First-principles data

At the DFT-LDA level, a sheet of WMoSTe3 (space group P21/m) (2 layers) shows a surface ionization energy of 4.4 eV.
At the r²SCAN level, the (110) monoclinic Sr2ZnTeO6 surface (space group C2/m) (half a layer of Zn termination above O, from the bulk band edges) shows a surface ionization energy of 5.5 eV.
At the r²SCAN level, the (111) cubic silver hexafluorophosphate surface (space group Fm-3m) shows a surface ionization energy of 7.9 eV.
At the r2SCAN+rVV10 level, the (100) surface of HfZrSe4 (space group C2/m) (ending in 2 Se over HfZr, from the bulk band edges) shows a surface ionization energy of 5.9 eV.
At the r²SCAN level, the (010) orthorhombic PbMg2O4 surface (space group Pbam) shows a surface ionization energy of 6.8 eV.
According to r2SCAN+rVV10, the (010) monoclinic Si2Te surface (space group P2/c) has a surface ionization energy of 4.2 eV.
At the HSE level, the (210) pyrite-type magnesium ditelluride surface (space group Pa-3) (half a layer of Te termination above half a layer of Mg, half a layer of Te and Te, from the bulk band edges) shows a surface ionization energy of 5.6 eV.
At the r²SCAN level, the (100) orthorhombic barium digermanide surface (Ba termination above Ge, from the bulk band edges) shows a surface ionization energy of 2.8 eV.